Calculated properties

Q: What does r2SCAN+rVV10 give for C11H10N4 (P-1, triclinic)?
A: The ΔE(VB1–VB2) is 0.10 eV.

Task: estimate the r2SCAN+rVV10 result for La2S3 (P2_1/m, monoclinic).
Answer: ΔE(VB1–VB2) 0.32 eV

Task: estimate the DFT-r2SCAN result for Tl2PbMgO6 (R3, rhombohedral).
Answer: ΔE(VB1–VB2) 0.00 eV

Task: estimate the DFT-r2SCAN result for BaInF5 (P2_1/c, monoclinic).
Answer: ΔE(VB1–VB2) 0.00 eV

Q: What does r2SCAN+rVV10 give for C17H12F12N12 (I-4, tetragonal)?
A: The ΔE(VB1–VB2) is 0.00 eV.

Task: estimate the DFT-r2SCAN result for ZnAl2GeN4 (I-42m).
Answer: ΔE(VB1–VB2) 0.00 eV

Q: What does r2SCAN+rVV10 give for MgGa2Se4 (R-3m, rhombohedral)?
A: The ΔE(VB1–VB2) is 0.00 eV.

Task: estimate the DFT-r2SCAN result for Zn2PdO4 (Imma, orthorhombic).
Answer: ΔE(VB1–VB2) 0.26 eV

Task: estimate the r2SCAN+rVV10 result for C17H13ClN2O (P-1, triclinic).
Answer: ΔE(VB1–VB2) 0.13 eV

Q: What does DFT-r2SCAN give for BaPtF6 (R-3m, rhombohedral)?
A: The ΔE(VB1–VB2) is 0.00 eV.

Q: What does r2SCAN+rVV10 give for C15H15FN2OS (Cc, monoclinic)?
A: The ΔE(VB1–VB2) is 0.21 eV.

Task: estimate the DFT-r2SCAN result for BaVO3(IO3) (P1).
Answer: ΔE(VB1–VB2) 0.29 eV

Q: What does r2SCAN+rVV10 give for C24H34N4NiS4 (P-1, triclinic)?
A: The ΔE(VB1–VB2) is 0.10 eV.

Task: estimate the r2SCAN+rVV10 result for C16H36Ag2N4O5 (C2, monoclinic).
Answer: ΔE(VB1–VB2) 0.05 eV

Q: What does DFT-r2SCAN give for K2B2Se3O10 (Pnma, orthorhombic)?
A: The ΔE(VB1–VB2) is 0.00 eV.

Q: What does r2SCAN+rVV10 give for Rb2TbYS4 (P2/m, monoclinic)?
A: The ΔE(VB1–VB2) is 0.00 eV.

Task: estimate the DFT-r2SCAN result for LiYMo2O8 (P-1, triclinic).
Answer: ΔE(VB1–VB2) 0.01 eV

Q: What does r2SCAN+rVV10 give for C7H4FO5PZn2 (P2_1/c, monoclinic)?
A: The ΔE(VB1–VB2) is 0.00 eV.

Q: What does DFT-r2SCAN give for CeTi2O6 (C2/c, monoclinic)?
A: The ΔE(VB1–VB2) is 0.01 eV.

Q: What does DFT-r2SCAN give for Cu4Hf7S16 (R3m, rhombohedral)?
A: The ΔE(VB1–VB2) is 0.00 eV.

Q: What does DFT-r2SCAN give for KBrO4 (Pnma)?
A: The ΔE(VB1–VB2) is 0.00 eV.

Task: estimate the r2SCAN+rVV10 result for Rb4PbBr6 (R-3c, rhombohedral).
Answer: ΔE(VB1–VB2) 0.00 eV

Q: What does r2SCAN+rVV10 give for Tl3IBrF (P2_1/m, monoclinic)?
A: The ΔE(VB1–VB2) is 0.00 eV.

Q: What does DFT-r2SCAN give for Ga3AlO6 (R-3, rhombohedral)?
A: The ΔE(VB1–VB2) is 0.02 eV.

Task: estimate the DFT-r2SCAN result for Na3Ho3SnS8 (R-3m, rhombohedral).
Answer: ΔE(VB1–VB2) 0.00 eV

Q: What does DFT-r2SCAN give for Dy2CdGe4O12 (P-1, triclinic)?
A: The ΔE(VB1–VB2) is 0.13 eV.

Task: estimate the r2SCAN+rVV10 result for CsKCd2Sb2 (P-3m1).
Answer: ΔE(VB1–VB2) 0.00 eV

Task: estimate the DFT-r2SCAN result for Rb7NaSi8 (Pa-3, cubic).
Answer: ΔE(VB1–VB2) 0.00 eV

Task: estimate the r2SCAN+rVV10 result for K3Ac2BiSe6 (C2/m, monoclinic).
Answer: ΔE(VB1–VB2) 0.01 eV

Task: estimate the DFT-r2SCAN result for K2Ag4Se3 (C2/m, monoclinic).
Answer: ΔE(VB1–VB2) 0.23 eV

Q: What does r2SCAN+rVV10 give for RbGeI3 (P212121)?
A: The ΔE(VB1–VB2) is 0.00 eV.

Q: What does r2SCAN+rVV10 give for K3PrTm2Se6 (C2/m)?
A: The ΔE(VB1–VB2) is 0.00 eV.